Simulation summary

formula, symmetry, theory, result
ordered In0.25Ga1.75O3, P-1, DFT-r2SCAN, percent change of axes for 1 percent of volume (a) 0.37; percent change of axes for 1 percent of volume (b) 0.39; percent change of axes for 1 percent of volume (c) 0.27
anhydrite (CaSO4), -, DFT-r2SCAN, percent change of axes for 1 percent of volume (a) 0.40; percent change of axes for 1 percent of volume (b) 0.29; percent change of axes for 1 percent of volume (c) 0.32
Pt2In3, P-3m1, DFT-r2SCAN, percent change of axes for 1 percent of volume (a) 0.35; percent change of axes for 1 percent of volume (c) 0.30
ScCuGe, P-62m, DFT-r2SCAN, percent change of axes for 1 percent of volume (a) 0.37; percent change of axes for 1 percent of volume (c) 0.27